Simulation summary

With DFT (r2SCAN), we obtain for Pd2Gd2O5 (No. 84) a total magnetic moment of 0.00 μB/formula unit.
Calculations on MgCa2Li3 (No. 166) with r2SCAN+rVV10 yield a total magnetic moment of 0.00 μB/formula unit.
Calculations on CoFe2B2 (No. 71) with DFT (LDA) yield a total magnetic moment of 3.48 μB/formula unit.
With hybrid DFT (HSE06), we obtain for strontium iodide (No. 136) a total magnetic moment of 0.00 μB/formula unit.
Calculations on PuK2RbBr6 (No. 14) with r2SCAN+rVV10 yield a total magnetic moment of 5.0 μB/formula unit.
Calculations on TlAgS2 (Pna21) with r2SCAN+rVV10 yield a total magnetic moment of 0.00 μB/formula unit.
Calculations on Sn2SbO6 (C2) with r2SCAN+rVV10 yield a total magnetic moment of 0.00 μB/formula unit.
With r2SCAN+rVV10, we obtain for In2AgLiS4 (No. 121) a total magnetic moment of 0.00 μB/formula unit.
With r2SCAN+rVV10, we obtain for Pd5Mg4Sb4 (No. 160) a total magnetic moment of 0.00 μB/formula unit.
Calculations on PbCaLi (No. 187) with DFT-PBE yield a total magnetic moment of 0.00 μB/formula unit.
With DFT (r2SCAN), we obtain for WBeN2 (No. 58) a total magnetic moment of 0.00 μB/formula unit.
With DFT (r2SCAN), we obtain for FeYGeO5 (No. 1) (remark: another spin order may be lower) a total magnetic moment of 1.66 μB/formula unit.
With r2SCAN+U, we obtain for Fe11CaO16 (No. 1) (remark: the magnetic order is undecided) a total magnetic moment of 0.00 μB/formula unit.
Calculations on B31 rhodium germanide with DFT (r2SCAN) yield a total magnetic moment of 0.00 μB/formula unit.
Calculations on Rb3AgNb4P8O32 (No. 1) with hybrid DFT (HSE06) yield a total magnetic moment of 0.00 μB/formula unit.
With DFT-PBEsol, we obtain for CaNaC2N (No. 8) a total magnetic moment of 0.00 μB/formula unit.
Calculations on Ru4Pr8I3 (No. 166) with DFT (r2SCAN) (remark: 4f moments left out) yield a total magnetic moment of 0.00 μB/formula unit.
With r2SCAN+U+rVV10, we obtain for K4Cu3Br10 (I4/mmm) a total magnetic moment of 0.41 μB/formula unit.
Calculations on PuBa2CsO5 (No. 71) with DFT (r2SCAN) yield a total magnetic moment of 3.00 μB/formula unit.
With DFT (r2SCAN), we obtain for Co3ZnGa4 (Pmmm) a total magnetic moment of 0.00 μB/formula unit.
Calculations on Fe2RuV (No. 123) with DFT (LDA) (remark: another spin order may be lower) yield a total magnetic moment of 1.50 μB/formula unit.
Calculations on Cu2Co5Ru (No. 71) with OFR2 (remark: another spin order may be lower) yield a total magnetic moment of 9.55 μB/formula unit.
With hybrid DFT (HSE06), we obtain for nickel stannate (No. 148) (remark: other calculations of this phase find no net moment) a total magnetic moment of 2.0 μB/formula unit.
Calculations on Mg2Mn9GaO16 (R3m) with DFT (r2SCAN) (remark: another spin order may be lower) yield a total magnetic moment of 38.00 μB/formula unit.